crystal	symmetry	functional	remark	total magnetic moment per formula unit [μB]
BaRuO4	P21	r²SCAN	-	0.00
Co5Ni4Cu2Ag	Cm, #8	BEEF-vdW	another spin order may be lower	10.35
orthorhombic perovskite LaMnO3	-	r2SCAN+U+rVV10	-	4.0
Heusler Co2MnSb	Fm-3m, #225	r²SCAN	-	6.0
BeZrSe	P-3m1, #164	GGA-PBEsol	-	0.00
WO2	P21/m, #11	r2SCAN+rVV10	-	0.00
Co3PdB2	Fmm2, #42	GGA-PBEsol	another spin order may be lower	2.74
BaNi2(AsO4)2	R-3, #148	r2SCAN+U	-	0.00
KScW2O8	C2/m	r²SCAN	-	0.00
CsHf16Si16Sb9Te7	Cm, #8	r2SCAN+rVV10	-	0.00
TaMnRu2	P4/mmm, #123	GAM	other calculations of this phase find no net moment	4.00
CaCoGeH	P4/nmm, #129	r²SCAN	-	0.00
Fe3Al	I4/mmm	r²SCAN	-	6.96
FeCo5	P-1	r²SCAN	-	12.4
In2GaAl2P5	I-4m2	r2SCAN+rVV10	-	0.00
Ru3RhSb9Te3	R3, #146	r²SCAN	-	0.00